First-principles data

Formula	Symmetry	Functional	Result
rhombohedral lanthanum oxide fluoride	R3̄m	GGA-PBEsol	volume of the conventional unit cell (hexagonal axes) 279.3 Å³; number of formula units Z 6; volume per atom 15.52 Å³
TiNbFe2Ru2Sn2	P-4m2	r2SCAN meta-GGA	cell volume (8 atoms) 121.9 Å³
CdSiCl₆	R3̄	r2SCAN meta-GGA	conventional cell volume (hexagonal axes, 24 atoms) 533.5 Å³
CuGaBr₂Cl₂	C2	r2SCAN+D4	conventional cell volume (Z = 2) 317.0 Å³; volume per atom 26.42 Å³
K₂Cu₃(SeO₃)₄	P1̄	r2SCAN meta-GGA	volume of the unit cell 308.9 Å³; number of formula units Z 1; volume per atom 14.71 Å³
platinum monoboride (PtB)	P6₃/mmc	r2SCAN meta-GGA	conventional cell volume (Z = 2) 44.00 Å³
HfZnGa	P-62m	PET-OMat-S (machine-learned potential)	conventional cell volume (Z = 3) 154.6 Å³
NiTiTe₂	Cmce	r2SCAN+rVV10	unit cell volume 725.4 Å³; number of atoms in the cell 32
Pb2ZnSnTe4	P4/mmm	GGA-PBEsol	cell volume V 243.9 Å³; number of atoms in the cell 8
HgMnTeO6	P321	r2SCAN+U	conventional cell volume (Z = 3) 320.2 Å³
Sr₂PtAs₂	Immm	r2SCAN meta-GGA	cell volume 249.3 Å³; number of atoms in the cell 10; volume per atom 24.93 Å³
KVS₂	I4̄2d	GGA-PBE	cell volume 429.9 Å³; number of atoms in the cell 16